With TPSS, we obtain for ordered Ti₀.₅Hf₀.₅Si (Pmc2₁) a cell volume (8 atoms) of 126.5 Å³.

Calculations on Rh₃CaB₂ (P6/mmm) with r²SCAN yield a cell volume (Z = 1) of 78.00 Å³ and a volume per atom of 13.00 Å³.

With r²SCAN, we obtain for TaPt3 (Fmmm) a cell volume of 249.4 Å³, a number of atoms in the cell of 16 and a volume per atom of 15.59 Å³.

With vdW-DF3-opt2, we obtain for wurtzite BP a cell volume of 46.77 Å³ and a number of atoms in the cell of 4.

Calculations on SiSn (R-3m) with r²SCAN yield a cell volume (hexagonal axes) of 648.5 Å³ and a number of atoms in the cell of 24.

Calculations on Ta₂Pb₃S₄ (R3̄m) with r2SCAN+rVV10 yield a cell volume (hexagonal axes) of 609.1 Å³ and a number of formula units Z of 3.

With GGA-PBEsol, we obtain for NbMo4 (I4/m) a cell volume (10 atoms) of 157.2 Å³.

Calculations on Al₆Fe₂Zr₃Sc (R3m) with r²SCAN yield a cell volume (hexagonal axes) of 612.7 Å³ and a number of formula units Z of 3.

With r²SCAN, we obtain for Mn₅Si₃ (I4/mcm) a cell volume of 403.5 Å³ and a number of atoms in the cell of 32.

Calculations on Li2InAlS4 (I-4) with r2SCAN+rVV10 yield a cell volume of 335.4 Å³, a number of atoms in the cell of 16 and a volume per atom of 20.96 Å³.

Calculations on AlGaSe₂ (R3m) with r2SCAN+rVV10 yield a cell volume (hexagonal axes) of 295.9 Å³ and a number of formula units Z of 3.

Calculations on Mo₃Ti₃N₄ (P4mm) with GGA-PBEsol yield a cell volume of 108.0 Å³ and a number of atoms in the cell of 10.

Calculations on Ir₂GaHf (Fm3̄m) with HSE03 yield a cell volume of 251.3 Å³, a number of atoms in the cell of 16 and a volume per atom of 15.70 Å³.

Calculations on HfSTe (F4̄3m) with r2SCAN0 yield a cell volume of 1368 Å³ and a number of formula units Z of 16.

With r²SCAN, we obtain for I-WCu₂S₄ a cell volume (14 atoms) of 311.6 Å³.

Calculations on Ag3F14 (I4/m) with GGA-PBE yield a cell volume of 597.0 Å³ and a number of formula units Z of 2.